Fr$_2$CsCuF$_6$ [Fm$\bar{3}$m] was studied in DFT (PBEsol), where its cell volume V (Z = 4) equals 819.1 Å³.
Within PET-OMat-S (machine-learned potential), CsRbAgInCl6 [F-43m] is found to have a volume of the unit cell of 1194 Å³ and a number of formula units Z of 4.
Within r2SCAN meta-GGA, ZrTiN$_2$ [P4/mmm] is found to have a conventional cell volume of 43.82 Å³ and a number of formula units Z of 1.
Within r2SCAN meta-GGA, SrRhC$_2$ [Amm2] is found to have a unit cell volume of 124.4 Å³ and a number of formula units Z of 2.
Within r2SCAN meta-GGA, KLi2BO3 [Pnma] is found to have a unit cell volume (Z = 4) of 325.4 Å³.
Within r2SCAN meta-GGA, Lu₃TlN [No. 221] is found to have a unit cell volume of 100.9 Å³ and a number of formula units Z of 1.
rutile germania was studied in DFT (PBEsol), where its volume of the conventional unit cell (6 atoms) equals 56.55 Å³.
Within PET-MAD-S 1.6 (machine-learned potential), In$_2$Al$_2$P$_3$As [P$\bar{4}$m2] is found to have a cell volume (8 atoms) of 188.8 Å³.
Within HSE06 hybrid DFT, Hg$_3$ZnS$_3$Te [Pm] is found to have a conventional cell volume (8 atoms) of 212.4 Å³.
SrPdP$_6$ [C2/m] was studied in SOGGA, where its conventional cell volume (Z = 2) equals 320.1 Å³.
Within MS1, K₂NaLaF₆ [No. 87] is found to have a volume of the conventional unit cell (Z = 2) of 361.1 Å³.
Within r²SCAN+rVV10, Ba$_2$Cu$_2$HfS$_5$ [C2/m] is found to have a unit cell volume (Z = 2) of 436.7 Å³ and a volume per atom of 21.83 Å³.
Within HSE06 hybrid DFT, Ta$_2$MnRu [Fm$\bar{3}$m] is found to have a unit cell volume of 238.4 Å³ and a number of formula units Z of 4.
Within DFT-LDA, HfSiC$_2$ [P$\bar{4}$m2] is found to have a unit-cell volume of 51.00 Å³ and a number of formula units Z of 1.
chalcopyrite zinc tin arsenide was studied in rev-vdW-DF2, where its volume of the unit cell equals 412.5 Å³, its number of formula units Z equals 4 and its volume per atom equals 25.78 Å³.
ZrRhNiGa [F$\bar{4}$3m] was studied in DFT-LDA, where its cell volume V equals 229.1 Å³, its number of atoms in the cell equals 16 and its volume per atom equals 14.32 Å³.
LaYH$_6$O$_6$ [P$\bar{6}$] was studied in PET-OMat-S (machine-learned potential), where its volume of the conventional unit cell equals 135.0 Å³, its number of formula units Z equals 1 and its volume per atom equals 9.642 Å³.
Ca2RhPd3Sn4 [P-4m2] was studied in r2SCAN meta-GGA, where its unit cell volume (10 atoms) equals 218.9 Å³ and its volume per atom equals 21.89 Å³.
C11b molybdenum disilicide was studied in PET-MAD-S 1.6 (machine-learned potential), where its unit cell volume equals 79.72 Å³ and its number of atoms in the cell equals 6.
Within r²SCAN+rVV10, zirconium tin carbide MAX phase is found to have a cell volume V (Z = 2) of 143.4 Å³.
ScPt$_5$ [P6/mmm] was studied in r2SCAN meta-GGA, where its volume of the conventional unit cell equals 105.4 Å³ and its number of atoms in the cell equals 6.
Within r2SCAN meta-GGA, Zr3Sn [Cmcm] is found to have a volume of the unit cell of 357.6 Å³ and a number of formula units Z of 4.
Within r²SCAN+rVV10, CdAl2Br8 [Pc] is found to have a conventional cell volume (Z = 2) of 682.2 Å³.
Within rev-vdW-DF2, MoReSe$_4$ [P$\bar{6}$m2] is found to have a unit cell volume (Z = 1) of 124.0 Å³.
SiGe [Pmma] was studied in GFN1-xTB (tight binding), where its unit cell volume (4 atoms) equals 92.40 Å³.
InAl2P3 [Imm2] was studied in r2SCAN meta-GGA, where its volume of the conventional unit cell equals 264.5 Å³ and its number of atoms in the cell equals 12.
CoNi$_2$Ga [P4/mmm] was studied in DFT (PBEsol), where its conventional cell volume equals 44.07 Å³, its number of formula units Z equals 1 and its volume per atom equals 11.02 Å³.
CoAl$_3$ [C2/m] was studied in r2SCAN meta-GGA, where its unit cell volume equals 456.0 Å³ and its number of formula units Z equals 8.
Within r2SCAN meta-GGA, Zn$_2$SiGeAs$_4$ [I$\bar{4}$] is found to have a cell volume V of 352.1 Å³ and a number of formula units Z of 2.
Li$_6$TaBiO$_8$ [Fmm2] was studied in MACE-MPA-0 (machine-learned potential), where its conventional cell volume (128 atoms) equals 1314 Å³.
Within r2SCAN meta-GGA, Hg$_2$Cd$_2$Se$_3$Te [P$\bar{4}$m2] is found to have a cell volume V of 245.0 Å³, a number of formula units Z of 1 and a volume per atom of 30.62 Å³.
Within r2SCAN meta-GGA, TiMoCo [Imm2] is found to have a unit cell volume of 83.28 Å³, a number of formula units Z of 2 and a volume per atom of 13.88 Å³.